First-principles data

Compound, Space group, Method, Result
InZnAgS₃, No. 8, vdW-DF3-opt1, V/N 22.4 Å³ per atom
HfZr₂Pb₃O₉, No. 156, AM05, conduction-band effective mass 0.37 m_e